Pt2AuGe4 (R-3m)
functional: r2SCAN meta-GGA
absorption cross section per unit volume of a small sphere in water from 400 to 700 nm: 13 μm²/μm³
absorption cross section per unit volume of a small sphere in water from 700 to 1350 nm: 3.8 μm²/μm³

Rh3Zn5 (Cmmm)
functional: r2SCAN meta-GGA
absorption cross section per unit volume of a small sphere in water from 400 to 700 nm: 19 μm²/μm³
absorption cross section per unit volume of a small sphere in water from 700 to 1350 nm: 4.9 μm²/μm³